r²SCAN with HSE06 band edges gives a Si-on-Ga antisite defect in Ga₄O₈Si (C2/m) (4i site, fractional coordinates 0.46, 0, 0.28, growth regime where this defect forms most readily) a defect formation energy at mid-gap of -0.79 eV.
r²SCAN with HSE06 band edges gives a native S interstitial in perovskite calcium zirconium sulfide (at the defect's most favorable μ limit) a defect formation energy at mid-gap of 1.43 eV.
r²SCAN with HSE06 band edges gives an In-on-Al antisite defect in ordered In₀.₇₅Al₀.₂₅P (P4̄3m) (at the defect's most favorable μ limit) a defect formation energy at mid-gap of -0.07 eV.
r²SCAN with HSE06 band edges predicts that a missing Sr atom in N₈Si₆Sr (Imm2) (at the defect's most favorable μ limit) has a defect formation energy at mid-gap of 4.02 eV.